First-principles data

According to DFT (r2SCAN), monoclinic YCoIn2 intermetallic in P2/m, #10 has a unit cell volume of 344.3 Å³ and a number of formula units Z of 4.
At the DFT (r2SCAN) level, tetragonal BaLa3SbTe3 in P4/mmm, #123 shows a unit cell volume of 292.6 Å³, a number of atoms in the cell of 8 and a volume per atom of 36.57 Å³.
At the PET-MAD-S 1.6 (machine-learned potential) level, tetragonal strontium lead titanium oxide SrPbTi2O6 in P4/mmm, #123 shows a unit cell volume of 120.3 Å³ and a number of atoms in the cell of 10.
According to mBEEF, W3PN2 in P-62c has a unit cell volume of 138.5 Å³ and a number of atoms in the cell of 12.
According to DFT (r2SCAN), rhombohedral lanthanum gold aluminum germanide LaAuAl4Ge2 in R-3m, #166 has a unit cell volume (hexagonal axes, Z = 3) of 499.7 Å³.
At the hybrid DFT (HSE06) level, trigonal PdPt2In3 intermetallic in P-3m1, #164 shows a unit cell volume (6 atoms) of 105.6 Å³.
According to MACE-MPA-0 (machine-learned potential), In4Ga3AlAs8 in P-4m2 has a unit cell volume of 426.7 Å³, a number of formula units Z of 1 and a volume per atom of 26.67 Å³.
At the GFN1-xTB (tight binding) level, trigonal Nb2SSe3 in P3m1, #156 shows a unit cell volume of 101.2 Å³, a number of formula units Z of 1 and a volume per atom of 16.86 Å³.
According to DFT-PBEsol, Ba2Sr6Ca in C2/m has a unit cell volume (Z = 2) of 939.7 Å³.
According to PBE+U, orthorhombic EuSr2AlBi3 intermetallic in Cmce, #64 has a unit cell volume of 2060 Å³ and a number of formula units Z of 8.
According to r²SCAN+D3(BJ), orthorhombic GeH3BrClF in Pnma, #62 has a unit cell volume (28 atoms) of 549.6 Å³ and a volume per atom of 19.63 Å³.
At the DFT (r2SCAN) level, orthorhombic In2C3P6 in Cmmm, #65 shows a unit cell volume of 449.7 Å³ and a number of atoms in the cell of 22.
At the DFT (r2SCAN) level, orthorhombic Pb2GeSe4 in Ama2, #40 shows a unit cell volume of 803.0 Å³ and a number of formula units Z of 4.
According to MACE-MPA-0 (machine-learned potential), rhombohedral bismuth iridium fluoride BiIrF6 in R-3, #148 has a unit cell volume (hexagonal axes, Z = 3) of 388.8 Å³.
At the r²SCANh level, monoclinic aluminium iodide in P2_1/c, #14 shows a unit cell volume (16 atoms) of 724.8 Å³.
According to PET-OMat-S (machine-learned potential), tetragonal ZnGeSi2P4 in I-4, #82 has a unit cell volume of 323.2 Å³ and a number of atoms in the cell of 16.
At the hybrid DFT (HSE06) level, orthorhombic Cd4SeSPo2 in Aem2, #39 shows a unit cell volume of 1035 Å³ and a number of formula units Z of 4.
At the r²SCAN+rVV10 level, Na2Pb3ThS6 in C2/m shows a unit cell volume (Z = 2) of 603.1 Å³.
According to r²SCAN+rVV10, MoAlB MAB phase has a unit cell volume of 138.0 Å³, a number of formula units Z of 4 and a volume per atom of 11.50 Å³.
At the BEEF-vdW level, tetragonal yttrium zinc germanide Y2ZnGe in I-4m2, #119 shows a unit cell volume of 378.2 Å³, a number of atoms in the cell of 16 and a volume per atom of 23.64 Å³.
At the r²SCAN+rVV10 level, BiSc3(BO3)4 in R32 shows a unit cell volume (hexagonal axes) of 654.0 Å³ and a number of formula units Z of 3.
According to DFT-PBEsol, cubic LaPd2 intermetallic in Fd-3m, #227 has a unit cell volume of 464.0 Å³ and a number of atoms in the cell of 24.
According to PBE+U, triclinic sodium vanadium manganese oxide Na2VMn2O7 in P-1, #2 has a unit cell volume of 293.8 Å³, a number of formula units Z of 2 and a volume per atom of 12.24 Å³.
According to r²SCAN+rVV10, monoclinic cesium barium neptunium selenide Cs3Ba2NpSe6 in C2/m, #12 has a unit cell volume of 894.0 Å³ and a number of formula units Z of 2.
According to PET-OMat-S (machine-learned potential), ZrCrN2 in P-6 has a unit cell volume of 131.2 Å³ and a number of atoms in the cell of 12.
At the MACE-MPA-0 (machine-learned potential) level, tetragonal niobium ruthenium germanide Nb5RuGe2 in P-4m2, #115 shows a unit cell volume (8 atoms) of 132.0 Å³.
At the HISS level, monoclinic RhCu5 intermetallic in P2/m, #10 shows a unit cell volume of 73.46 Å³, a number of formula units Z of 1 and a volume per atom of 12.24 Å³.
At the r²SCAN+rVV10 level, Ag2ZnI4 in I-4 shows a unit cell volume of 480.5 Å³ and a number of atoms in the cell of 14.
At the r²SCANh level, monoclinic TlBO3 in C2/c, #15 shows a unit cell volume of 645.6 Å³ and a number of formula units Z of 12.
According to r²SCAN+rVV10, triclinic bismuth protactinium sulfide BiPa2S6 in P-1, #2 has a unit cell volume (18 atoms) of 384.3 Å³.
According to r²SCAN+U, monoclinic potassium manganese oxide KMnO2 in C2/m, #12 has a unit cell volume (8 atoms) of 104.8 Å³ and a volume per atom of 13.10 Å³.
According to DFT (r2SCAN), BaSr(O2)2 in I-42d has a unit cell volume of 399.6 Å³ and a number of atoms in the cell of 24.